Simulation summary

Calculations on PbCd4S3Se2 (C2/m) with PET-MAD-S 1.6 (machine-learned potential) yield a volume of the unit cell of 450.3 Å³ and a number of formula units Z of 2.
With r2SCAN, we obtain for PtZn3 (I4/mmm) a volume of the unit cell of 223.4 Å³, a number of atoms in the cell of 16 and a volume per atom of 13.96 Å³.
Calculations on orthorhombic Ca2S4Sn (Ama2, orthorhombic) with PET-MAD-S 1.6 (machine-learned potential) yield a volume of the unit cell (28 atoms) of 690.2 Å³.
Calculations on orthorhombic Ge2HfMo (Immm, orthorhombic) with MACE-MPA-0 (machine-learned potential) yield a volume of the unit cell of 137.1 Å³ and a number of formula units Z of 2.
With PBE, we obtain for GaAlSb2 (R3m) a volume of the unit cell (hexagonal axes, 12 atoms) of 364.9 Å³ and a volume per atom of 30.41 Å³.
Calculations on tetragonal CrOsTa2 (P4/mmm, tetragonal) with OFR2 yield a volume of the unit cell of 60.37 Å³, a number of atoms in the cell of 4 and a volume per atom of 15.09 Å³.
With r2SCAN, we obtain for hexagonal Al26B54U (P6/mmm, hexagonal) a volume of the unit cell (Z = 1) of 703.1 Å³.
With PBE, we obtain for orthorhombic N2OSi2 (Cmc21, orthorhombic) a volume of the unit cell of 243.7 Å³ and a number of formula units Z of 4.
Calculations on hexagonal CaClH (P-6m2, hexagonal) with r2SCAN yield a volume of the unit cell (Z = 1) of 51.18 Å³.
Calculations on VMo3P2 (Immm) with r2SCAN yield a volume of the unit cell (12 atoms) of 164.4 Å³ and a volume per atom of 13.70 Å³.
Calculations on tetragonal AlGaNa2Te4 (I-42m, tetragonal) with PBEsol yield a volume of the unit cell of 445.0 Å³, a number of atoms in the cell of 16 and a volume per atom of 27.81 Å³.
Calculations on orthorhombic Au2MnPd3 (Cmmm, orthorhombic) with r2SCAN yield a volume of the unit cell (Z = 4) of 377.8 Å³.
With PET-OMat-S (machine-learned potential), we obtain for orthorhombic AgCu4Ga2LiS8 (Amm2, orthorhombic) a volume of the unit cell of 618.9 Å³ and a number of atoms in the cell of 32.
With r2SCAN+U, we obtain for CdI2-type CoO2 a volume of the unit cell of 31.44 Å³, a number of formula units Z of 1 and a volume per atom of 10.48 Å³.
Calculations on orthorhombic AlAs2Na3 (Ibam, orthorhombic) with r2SCAN yield a volume of the unit cell (24 atoms) of 577.9 Å³.
Calculations on tetragonal Co2LaZn2 (I4/mmm, tetragonal) with r2SCAN yield a volume of the unit cell (Z = 2) of 172.2 Å³.